Formula & Space group & Method & Remark & Result \\
\hline
Rb2SnO2 & P212121 & DFT (r2SCAN) & - & volume of the conventional unit cell (20 atoms) 488.4 Å³ \\
FeCo5Pd & No. 160 & DFT (PBEsol) & - & volume of the conventional unit cell (hexagonal axes, 21 atoms) 236.5 Å³ \\
α-cobalt(II) sulfate & - & SevenNet-0 (machine-learned potential) & - & volume of the conventional unit cell 276.6 Å³; number of formula units Z 4 \\
BaNiGe2 & No. 166 & MACE-MPA-0 (machine-learned potential) & - & volume of the conventional unit cell (hexagonal axes, 12 atoms) 269.7 Å³ \\
Ta8NbWC10 & No. 10 & DFT (PBEsol) & - & volume of the conventional unit cell (Z = 1) 217.8 Å³; volume per atom 10.89 Å³ \\
(NF3)2·HF & C2 & r²SCAN+rVV10 & - & volume of the conventional unit cell 253.2 Å³; number of formula units Z 2 \\
lithium stannate & No. 65 & hybrid DFT (HSE06) & - & volume of the conventional unit cell 123.6 Å³; number of formula units Z 2 \\
BaCdFeH6 & F-43m & DFT-LDA & - & volume of the conventional unit cell 367.1 Å³; number of atoms in the cell 36 \\
Eu2Ni2Ir & No. 71 & DFT (r2SCAN) & - & volume of the conventional unit cell (10 atoms) 191.1 Å³; volume per atom 19.11 Å³ \\
Hf8V & No. 139 & DFT (PBEsol) & - & volume of the conventional unit cell (Z = 2) 367.5 Å³ \\
PbB2O3F2 & No. 157 & rVV10 & - & volume of the conventional unit cell 85.13 Å³; number of formula units Z 1 \\
RuIrCo & No. 156 & SevenNet-l3i5 (machine-learned potential) & - & volume of the conventional unit cell 40.12 Å³; number of formula units Z 1 \\
čejkaite (sodium uranyl tricarbonate) & No. 9 & DFT (r2SCAN) & - & volume of the conventional unit cell 953.0 Å³; number of atoms in the cell 76 \\
Lu4S4TeSe & No. 12 & PET-OMAD-S (machine-learned potential) & - & volume of the conventional unit cell 529.4 Å³; number of formula units Z 2 \\
SrPbFeTaO6 & No. 216 & PBEsol+U & not the ground state & volume of the conventional unit cell (Z = 4) 499.8 Å³; volume per atom 12.49 Å³ \\
LaPt2Ge2 & No. 139 & DFT (PBEsol) & - & volume of the conventional unit cell (Z = 2) 192.0 Å³ \\
Zn2Ge & No. 225 & r²SCAN+D3(BJ)-ATM & - & volume of the conventional unit cell (Z = 4) 208.6 Å³ \\
SrZnSn2O6 & R3 & DFT (PBEsol) & - & volume of the conventional unit cell (hexagonal axes) 384.3 Å³; number of atoms in the cell 30 \\
ZnPSeS2 & No. 12 & r²SCAN+D3(BJ) & - & volume of the conventional unit cell (20 atoms) 417.5 Å³ \\
RbN3 & Cmcm & r²SCAN+rVV10 & - & volume of the conventional unit cell (Z = 4) 283.0 Å³ \\
C6H4F8N2O6 & P-1 & HSE06+D3 & - & volume of the conventional unit cell (26 atoms) 280.3 Å³ \\
ordered Cs0.5Rb0.5Au & No. 164 & DFT (PBE) & - & volume of the conventional unit cell 192.3 Å³; number of atoms in the cell 4; volume per atom 48.08 Å³ \\
zinc diarsenide & No. 98 & r²SCAN+rVV10 & - & volume of the conventional unit cell 253.0 Å³; number of atoms in the cell 12 \\
Rb6Cr2O7 & No. 14 & PBE+U & - & volume of the conventional unit cell 645.3 Å³; number of formula units Z 2; volume per atom 21.51 Å³ \\